cubic perovskite H3MgRb
functional: r2SCAN's bands and phonons, by Fröhlich's formula
Fröhlich coupling α of the more strongly coupled carrier, with r2SCAN's phonons: 1.7